Calculated properties

DFT-r2SCAN predicts that AlCaBa₂Ge₂ (space group No. 72) has a quadrupole coupling size (Ca) of 3.03 MHz, a highest NQR line (Ca) of 0.648 MHz, a field gradient Vzz (Al) of 0.53 ×10²¹ V/m², a field gradient's asymmetry (Al) of 0.62, a quadrupole coupling size (Al) of 1.89 MHz and a highest NQR line (Al) of 0.532 MHz.

DFT-r2SCAN gives Bi₂InZr₆ (space group No. 189) a quadrupole coupling size (Bi) of 121 MHz and a highest NQR line (Bi) of 20.2 MHz.

DFT-r2SCAN predicts that AlPt₂ScCa (space group No. 119) has a quadrupole coupling size (Sc) of 14.0 MHz, a highest NQR line (Sc) of 3.00 MHz, a field gradient Vzz (Al) of 0.82 ×10²¹ V/m², a field gradient's asymmetry (Al) of 0.00, a quadrupole coupling size (Al) of 2.90 MHz and a highest NQR line (Al) of 0.871 MHz.

DFT-r2SCAN predicts that Ti8CuBi2 (space group C2/m) has a quadrupole coupling size (Bi) of 85.4 MHz and a highest NQR line (Bi) of 14.0 MHz.

DFT-r2SCAN predicts that InMgNa₂F₇ (space group No. 62) has a quadrupole coupling size (In) of 140 MHz and a highest NQR line (In) of 22.3 MHz.

DFT-r2SCAN gives BiRuAsO (space group No. 129) a quadrupole coupling size (Bi) of 100 MHz, a highest NQR line (Bi) of 16.7 MHz, a field gradient Vzz (As) of -5.10 ×10²¹ V/m², a field gradient's asymmetry (As) of 0.00, a quadrupole coupling size (As) of 38.4 MHz and a highest NQR line (As) of 19.2 MHz.

r²SCAN+rVV10 predicts that ZnEuSb₂ (space group No. 129) has a quadrupole coupling size (Zn) of 4.46 MHz and a highest NQR line (Zn) of 1.34 MHz.

DFT-r2SCAN gives LaTa2Ru2 (space group I4/mmm) a quadrupole coupling size (Ta) of 2024 MHz, a highest NQR line (Ta) of 434 MHz, a field gradient Vzz (Ru) of -9.41 ×10²¹ V/m², a field gradient's asymmetry (Ru) of 0.00, a quadrupole coupling size (Ru) of 105 MHz and a highest NQR line (Ru) of 31.4 MHz.

DFT-r2SCAN gives LuAlCO (space group P63mc) a quadrupole coupling size (Al) of 0.323 MHz, a highest NQR line (Al) of 0.097 MHz, a field gradient Vzz (C) of -0.35 ×10²¹ V/m², a field gradient's asymmetry (C) of 0.00, a field gradient Vzz (O) of 2.03 ×10²¹ V/m² and a field gradient's asymmetry (O) of 0.00.

DFT-r2SCAN gives Pt₄PdBa₂Sb₃ (space group No. 115) a quadrupole coupling size (Pd) of 38.9 MHz and a highest NQR line (Pd) of 11.7 MHz.

r²SCAN+rVV10 gives AlZnCsAs₂ (space group No. 67) a quadrupole coupling size (Zn) of 53.8 MHz, a highest NQR line (Zn) of 16.1 MHz, a field gradient Vzz (Al) of 0.67 ×10²¹ V/m², a field gradient's asymmetry (Al) of 0.37, a quadrupole coupling size (Al) of 2.38 MHz and a highest NQR line (Al) of 0.696 MHz.

r²SCAN+rVV10 predicts that CrSbS₄ (space group No. 12) has a quadrupole coupling size (Sb) of 96.6 MHz and a highest NQR line (Sb) of 28.7 MHz.

r²SCAN+rVV10 gives PaHgBaCl₆ (space group No. 163) a quadrupole coupling size (Cl) of 5.68 MHz and a highest NQR line (Cl) of 2.97 MHz.

DFT-r2SCAN predicts that ZnThPN (space group No. 166) has a quadrupole coupling size (Zn) of 7.35 MHz, a highest NQR line (Zn) of 2.21 MHz, a field gradient Vzz (P) of -0.49 ×10²¹ V/m², a field gradient's asymmetry (P) of 0.00, a field gradient Vzz (N) of -0.33 ×10²¹ V/m² and a field gradient's asymmetry (N) of 0.00.

r²SCAN+rVV10 predicts that TaTi₃S₈ (space group No. 166) has a quadrupole coupling size (Ta) of 845 MHz and a highest NQR line (Ta) of 181 MHz.

DFT-r2SCAN gives Ga₄Ti₂Er (space group No. 139) a quadrupole coupling size (Ga) of 27.5 MHz and a highest NQR line (Ga) of 14.1 MHz.

DFT-r2SCAN gives In₂ZnHf (space group No. 123) a quadrupole coupling size (Zn) of 14.2 MHz, a highest NQR line (Zn) of 4.27 MHz, a field gradient Vzz (In) of 14.6 ×10²¹ V/m², a field gradient's asymmetry (In) of 0.19, a quadrupole coupling size (In) of 273 MHz and a highest NQR line (In) of 45.4 MHz.

DFT-r2SCAN gives Rh₃Sb₂As₂ (space group No. 14) a quadrupole coupling size (As) of 123 MHz and a highest NQR line (As) of 64.4 MHz.

DFT-r2SCAN predicts that Ir₃ZrLa₂Ge₄ (space group No. 115) has a quadrupole coupling size (Zr) of 20.7 MHz and a highest NQR line (Zr) of 6.20 MHz.

DFT-r2SCAN predicts that Gd₂SrK₇B₁₅O₃₀ (space group No. 155) has a quadrupole coupling size (Gd) of 275 MHz and a highest NQR line (Gd) of 137 MHz.

DFT-r2SCAN predicts that GaCu₂Sr₂ (space group No. 15) has a quadrupole coupling size (Cu) of 30.0 MHz, a highest NQR line (Cu) of 15.2 MHz, a field gradient Vzz (Ga) of -2.90 ×10²¹ V/m², a field gradient's asymmetry (Ga) of 0.31, a quadrupole coupling size (Ga) of 12.0 MHz and a highest NQR line (Ga) of 6.09 MHz.

DFT-r2SCAN predicts that Fe₂ZrScGe₂C (space group No. 8) has a quadrupole coupling size (Zr) of 14.4 MHz, a highest NQR line (Zr) of 3.86 MHz, a field gradient Vzz (C) of -1.67 ×10²¹ V/m² and a field gradient's asymmetry (C) of 0.48.

r²SCAN+U predicts that InCeCs₂Br₆ (space group No. 59) has a quadrupole coupling size (In) of 29.0 MHz and a highest NQR line (In) of 4.56 MHz.

DFT-r2SCAN gives In₂Pd₄MgSc (space group No. 166) a quadrupole coupling size (Mg) of 0.934 MHz, a highest NQR line (Mg) of 0.280 MHz, a field gradient Vzz (In) of 0.61 ×10²¹ V/m², a field gradient's asymmetry (In) of 0.00, a quadrupole coupling size (In) of 11.4 MHz and a highest NQR line (In) of 1.89 MHz.